{"compound": "Na2NiSiO4", "space_group": "P2/m", "method": "DFT-r2SCAN", "total spin moment per formula unit [μB]": 0.00}
{"compound": "chlorine pentafluoride", "space_group": "Pnma", "method": "DFT-r2SCAN", "total spin moment per formula unit [μB]": 0.00}
{"compound": "CeRu2B2", "space_group": "Fddd", "method": "DFT-r2SCAN", "total spin moment per formula unit [μB]": 0.00}
{"compound": "Hg3TiS2Cl6", "space_group": "P-3m1", "method": "r2SCAN+rVV10", "total spin moment per formula unit [μB]": 0.00}
{"compound": "CrP2N5", "space_group": "P1", "method": "r2SCAN+rVV10", "remark": "the magnetic order is undecided", "total spin moment per formula unit [μB]": 3.00}
{"compound": "VPtO4", "space_group": "I41md", "method": "DFT-r2SCAN", "remark": "not the ground state", "total spin moment per formula unit [μB]": 0.00}
{"compound": "NiMnO2", "space_group": "Pmma", "method": "r2SCAN+U", "total spin moment per formula unit [μB]": 0.00}
{"compound": "Ac2Ni2Ga", "space_group": "Immm", "method": "DFT-r2SCAN", "total spin moment per formula unit [μB]": 0.00}
{"compound": "dizirconium silicide", "space_group": "I4/mcm", "method": "DFT-r2SCAN", "total spin moment per formula unit [μB]": 0.00}
{"compound": "CdIn2SnAs4", "space_group": "I-42m", "method": "r2SCAN+rVV10", "total spin moment per formula unit [μB]": 0.00}
{"compound": "FeTaTe4", "space_group": "P2/m", "method": "rev-vdW-DF2", "remark": "another spin order may be lower", "total spin moment per formula unit [μB]": 0.61}
{"compound": "MnZn12", "space_group": "Im-3", "method": "DFT-r2SCAN", "remark": "another spin order may be lower", "total spin moment per formula unit [μB]": 3.47}
{"compound": "Cr3As2Sb", "space_group": "Pm", "method": "DFT-PBE", "remark": "another spin order may be lower", "total spin moment per formula unit [μB]": 7.53}
{"compound": "K2OsCl4Br2", "space_group": "Imm2", "method": "DFT-HSE06", "remark": "another spin order may be lower", "total spin moment per formula unit [μB]": 2.00}
{"compound": "K3MnF5", "space_group": "P4/mbm", "method": "PBE+U", "remark": "another spin order may be lower", "total spin moment per formula unit [μB]": 5.00}
{"compound": "Y4ON3", "space_group": "Pm-3m", "method": "r2SCAN+rVV10", "total spin moment per formula unit [μB]": 0.00}